Computed values

Within rev-vdW-DF2, Sn incorporated on the Sb sublattice in ordered HfSb₀.₂₅As₀.₅P₀.₂₅ in P-6m2 (1-in-4 replacement) is found to have a DOS within ~0.4 eV of EF of 0.328 states/eV per atom.
PtHfSe₂Te₂ in Cm was studied in SCAN+rVV10, where its DOS within ~0.4 eV of EF equals 0.166 states/eV per atom.
TaAu5 in P2/m was studied in DFT (r2SCAN), where its DOS within ~0.4 eV of EF equals 0.590 states/eV per atom and its highest zone-center phonon frequency of the computed cell equals 152.3 cm⁻¹.
Ga incorporated on the In sublattice in InAg₃Mg₄ in P4/mmm (1-in-4 replacement) was studied in OFR2, where its DOS within ~0.4 eV of EF equals 0.275 states/eV per atom.
Ga₂GeTe in Pmn2₁ was studied in WC, where its DOS within ~0.4 eV of EF equals 0.050 states/eV per atom.
Ga₁₀Cu₃FeBa₂ in Cm (P = 5 GPa) was studied in hybrid DFT (HSE06), where its DOS within ~0.4 eV of EF equals 0.252 states/eV per atom.
CuNiCoTi in Pmmm was studied in DFT (r2SCAN), where its DOS within ~0.4 eV of EF equals 0.383 states/eV per atom.
Hf2Zr2S5Te3 in Pm was studied in rVV10, where its DOS within ~0.4 eV of EF equals 0.192 states/eV per atom.
Ti2MoAl5 in P4/mmm was studied in DFT (r2SCAN), where its DOS within ~0.4 eV of EF equals 0.610 states/eV per atom.
Within HSEsol, Al₆CuNi₃Pt₂ in Cm is found to have a DOS within ~0.4 eV of EF of 0.221 states/eV per atom.
CrMo₄Si₃ in I4/mcm (+1% (100) biaxial strain) was studied in DFT (PBEsol), where its DOS within ~0.4 eV of EF equals 0.717 states/eV per atom, its ΔE vs. the undeformed cell equals 3.836 meV per atom and its average in-plane stress (tensile positive) equals 4.476 GPa.
Within DFT (PBEsol), WNb₃ in Pm-3n is found to have a DOS within ~0.4 eV of EF of 1.189 states/eV per atom, a highest zone-center phonon frequency of the computed cell of 256.9 cm⁻¹ and an alloy formation energy referenced to the Pm-3n phases of tungsten and niobium of -32.63 meV per atom.
Within r²SCAN+rVV10, Ni₉W₄ in R-3m is found to have a DOS within ~0.4 eV of EF of 1.089 states/eV per atom.
Within GAM, Pb substituting for Au in L12 AuCu3 in Pm-3m (1 in 8) is found to have a DOS within ~0.4 eV of EF of 0.278 states/eV per atom.
Within DFT (PBEsol), ordered Y₄BiTe₀.₅S₂.₅ in Immm is found to have a DOS within ~0.4 eV of EF of 0.402 states/eV per atom and a ΔE_mix vs. Cmmm Y₄BiTe₃ and Cmmm Y₄BiS₃ of 74.82 meV per atom.
Within DFT (r2SCAN), Zn₆Au₃PdNi₂ in I4mm is found to have a DOS within ~0.4 eV of EF of 0.351 states/eV per atom and a ΔE_mix vs. P4/mmm NiAu₂Zn₃ and P4/mmm NiPd₂Zn₃ of -0.113 meV per atom.
A neutral vacant Ba site in AgIrBa₂N in P4/mmm (30-atom simulation cell) was studied in MVS, where its DOS within ~0.4 eV of EF equals 0.386 states/eV per atom.
ordered Ta₁.₅Nb₀.₅GaB in Cm was studied in HISS, where its DOS within ~0.4 eV of EF equals 0.252 states/eV per atom and its ΔE_mix vs. R3m Ta₂GaB and R3m Nb₂GaB equals 1.927 meV per atom.
Within hybrid DFT (HSE06), CoIr2 in P-3m1 is found to have a DOS within ~0.4 eV of EF of 0.587 states/eV per atom, a spin polarization ratio near the Fermi energy of 6.69 % and a maximum spin magnetic moment on a single atom of 2.264 Bohr magnetons.
The neutral Sn self-interstitial in Sn₃InAg₁₂ in P4/mmm (32-atom simulation cell) was studied in MS-PBEl, where its DOS within ~0.4 eV of EF equals 0.312 states/eV per atom.
NbTiS in P4/nmm was studied in rVV10, where its DOS within ~0.4 eV of EF equals 0.661 states/eV per atom and its highest zone-center phonon frequency of the computed cell equals 332.6 cm⁻¹.
Within MS-B86bl, PdCoIn4 in P4/mmm is found to have a DOS within ~0.4 eV of EF of 0.590 states/eV per atom.
CoLaGe₃ in I4mm was studied in DFT (r2SCAN), where its DOS within ~0.4 eV of EF equals 0.366 states/eV per atom.
O substituting for N (site 1 of 3) in HfZrCN in P3m1 (1 in 9) was studied in hybrid DFT (HSE06), where its DOS within ~0.4 eV of EF equals 0.195 states/eV per atom.
Within rev-vdW-DF2, Mg6Zn3Cd in Cm is found to have a DOS within ~0.4 eV of EF of 0.330 states/eV per atom.
Within DFT (r2SCAN), IrAgCo₆Ta₂Nb₂ in R3m (periodic 2/2 multilayer) is found to have a DOS within ~0.4 eV of EF of 0.896 states/eV per atom, a spin polarization ratio near the Fermi energy of -8.00 % and a maximum spin magnetic moment on a single atom of 1.808 Bohr magnetons.
Ni₃CoSi₈ in Cmmm (+1.5% (010) biaxial strain) was studied in DFT (PBEsol), where its DOS within ~0.4 eV of EF equals 0.210 states/eV per atom, its ΔE vs. the undeformed cell equals 3.450 meV per atom and its average in-plane stress (tensile positive) equals 2.807 GPa.
Al₃Co₄Ge in Pmmm was studied in HSEsol, where its DOS within ~0.4 eV of EF equals 0.257 states/eV per atom, its spin polarization ratio near the Fermi energy equals 16.84 % and its maximum spin magnetic moment on a single atom equals 0.881 Bohr magnetons.
Pb incorporated on the Si sublattice in PdRuYSi₂ in I-4m2 (1-in-10 replacement) was studied in SCAN+rVV10, where its DOS within ~0.4 eV of EF equals 0.416 states/eV per atom.
Within DFT (r2SCAN), Rh₂YAs₂ in P4/nmm is found to have a DOS within ~0.4 eV of EF of 0.523 states/eV per atom.
Within optPBE-vdW, the neutral Si self-interstitial in Ag₂Y₃Si₄ in C2/m (27-atom simulation cell) is found to have a DOS within ~0.4 eV of EF of 0.342 states/eV per atom.
Within hybrid DFT (HSE06), CrMo₆Ta in C2/m (C2/m-type ordering) is found to have a DOS within ~0.4 eV of EF of 0.396 states/eV per atom.